Calculated properties

We ran DFT (LDA) on rhombohedral CdMn2SnO6 in No. 146 and found that its magnetic moment per formula unit is 7.98 μB.